Calculated properties

Sc2Y2BCl5 (C2/m, no. 12); r2SCAN; real part of the dielectric constant at a wavelength of 633 nm: 5.2; imaginary permittivity ε″ at 633 nm: 7.0
YTaFe2 (P4/mmm); r2SCAN; real part of the dielectric constant at a wavelength of 633 nm: 1.9; imaginary permittivity ε″ at 633 nm: 18
AlWZr (Imma, no. 74); r2SCAN; real part of the dielectric constant at a wavelength of 633 nm: -4.5; imaginary permittivity ε″ at 633 nm: 24
V6MoRu (Amm2); r2SCAN; real part of the dielectric constant at a wavelength of 633 nm: -3.2; imaginary permittivity ε″ at 633 nm: 31
Sr2Mg6Ga3 (P-62m); r2SCAN; real part of the dielectric constant at a wavelength of 633 nm: -6.1; imaginary permittivity ε″ at 633 nm: 14
Al4AuPd2Ni (R-3m, no. 166); r2SCAN; real part of the dielectric constant at a wavelength of 633 nm: 1.6; imaginary permittivity ε″ at 633 nm: 9.7
SrAuZn (C2/m); r2SCAN; real part of the dielectric constant at a wavelength of 633 nm: -3.1; imaginary permittivity ε″ at 633 nm: 15
YCuIn2 (I4/mmm); r2SCAN; real part of the dielectric constant at a wavelength of 633 nm: -5.1; imaginary permittivity ε″ at 633 nm: 25